1. Al$_{2}$VO$_{5}$ in C2/c: r²SCAN+U largest atomic moment 0.80 μB, magnetisation 0.00 T, lead of parallel spins over the best other order -2.1 meV per magnetic atom
2. NiLiSbO4 in Imma: HSE06 hybrid DFT largest atomic moment 1.70 μB, magnetisation 0.00 T, lead of parallel spins over the best other order -4 meV per magnetic atom
3. Co$_{6}$Si$_{2}$B in P$\bar{6}$2m: r2SCAN meta-GGA largest atomic moment 1.48 μB, magnetisation 0.00 T, size of the spin polarisation at Fermi level 0.00 %, lead of parallel spins over the best other order -8 meV per magnetic atom
4. DyNiPtO$_{4}$ in P1: r²SCAN+U (remark: 4f moments left out) largest atomic moment 1.67 μB, magnetisation 0.03 T, size of the spin polarisation at Fermi level 35 %, lead of parallel spins over the best other order -11 meV per magnetic atom
5. ZrTaCo$_{4}$ in F$\bar{4}$3m: r2SCAN meta-GGA largest atomic moment 1.44 μB, magnetisation 0.72 T, size of the spin polarisation at Fermi level 45 %, lead of parallel spins over the best other order 28 meV per magnetic atom
6. V$_{2}$AgAl in P4/nmm: r2SCAN meta-GGA largest atomic moment 1.93 μB, magnetisation 0.00 T, size of the spin polarisation at Fermi level 0.00 %, lead of parallel spins over the best other order -251 meV per magnetic atom
7. MnIr$_{8}$ in I4/mmm: r2SCAN meta-GGA largest atomic moment 3.32 μB, magnetisation 0.11 T, size of the spin polarisation at Fermi level 5 %, lead of parallel spins over the best other order 187 meV per magnetic atom
8. SrCoN in P4/mmm: r2SCAN meta-GGA largest atomic moment 1.36 μB, magnetisation 0.00 T, lead of parallel spins over the best other order -328 meV per magnetic atom
9. MnTaOF$_{5}$·4H$_{2}$O in P2$_{1}$: r²SCAN+U+rVV10 (remark: the magnetic order is undecided) largest atomic moment 4.20 μB, magnetisation 0.29 T, lead of parallel spins over the best other order -1 meV per magnetic atom
10. ordered NbW$_{0.125}$Mo$_{0.875}$O$_{4}$ in Fmm2: r²SCAN+U largest atomic moment 1.72 μB, magnetisation 0.02 T, size of the spin polarisation at Fermi level 0.00 %, lead of parallel spins over the best other order -56 meV per magnetic atom
11. U$_{2}$PdGa$_{3}$ in P6/mmm: r2SCAN meta-GGA largest atomic moment 2.58 μB, magnetisation 0.25 T, size of the spin polarisation at Fermi level 34 %
12. Ba$_{2}$MnO$_{4}$ in I4/mmm: r²SCAN+U largest atomic moment 2.62 μB, magnetisation 0.00 T, lead of parallel spins over the best other order -27 meV per magnetic atom
13. AuRuF7 in C2/m: r²SCAN+rVV10 largest atomic moment 1.53 μB, magnetisation 0.00 T, lead of parallel spins over the best other order -2 meV per magnetic atom
14. Mg$_{2}$ZrV$_{2}$O$_{6}$ in Pnma: r²SCAN+U largest atomic moment 2.11 μB, magnetisation 0.00 T, lead of parallel spins over the best other order -170.3 meV per magnetic atom
15. PbAu$_{2}$O$_{5}$ in P1: r²SCAN+rVV10 (remark: the magnetic order is undecided) largest atomic moment 0.59 μB, magnetisation 0.02 T, size of the spin polarisation at Fermi level 67 %, lead of parallel spins over the best other order -2 meV per magnetic atom
16. ScFeC in P4$_{2}$/mmc: r2SCAN meta-GGA largest atomic moment 1.85 μB, magnetisation 0.00 T, size of the spin polarisation at Fermi level 0.00 %, lead of parallel spins over the best other order -196 meV per magnetic atom
17. Ni$_{3}$Fe$_{2}$(SeO$_{3}$)$_{6}$·2H$_{2}$O in P$\bar{1}$: r²SCAN+U+rVV10 largest atomic moment 3.95 μB, magnetisation 0.00 T, lead of parallel spins over the best other order -18 meV per magnetic atom
18. MoRuAu2O6 in P3: r2SCAN meta-GGA (remark: the magnetic order is undecided) largest atomic moment 1.33 μB, magnetisation 0.05 T, size of the spin polarisation at Fermi level 11 %, lead of parallel spins over the best other order -79 meV per magnetic atom
19. Sc$_{2}$Mn$_{5}$ in I4/mmm: r2SCAN meta-GGA largest atomic moment 3.93 μB, magnetisation 0.00 T, size of the spin polarisation at Fermi level 0.00 %, lead of parallel spins over the best other order -128 meV per magnetic atom
20. WO2 in C2/c: r²SCAN+U largest atomic moment 0.97 μB, magnetisation 0.59 T
21. Sc3Zr6C8 in P3m1: r2SCAN meta-GGA (remark: the magnetic order is undecided) largest atomic moment 0.10 μB, magnetisation 0.04 T, size of the spin polarisation at Fermi level 23 %
22. La$_{2}$MgCo$_{4}$ in Cmmm: r2SCAN meta-GGA (remark: the magnetic order is undecided) largest atomic moment 1.90 μB, magnetisation 0.53 T, size of the spin polarisation at Fermi level 41 %, lead of parallel spins over the best other order 0.0 meV per magnetic atom
23. CoIr$_{3}$ in Pm$\bar{3}$m: r2SCAN meta-GGA largest atomic moment 2.04 μB, magnetisation 0.00 T, size of the spin polarisation at Fermi level 0.00 %, lead of parallel spins over the best other order -56 meV per magnetic atom
24. V$_{3}$Fe$_{5}$Zn$_{2}$ in R$\bar{3}$m: r2SCAN meta-GGA largest atomic moment 2.71 μB, magnetisation 0.73 T, size of the spin polarisation at Fermi level 28 %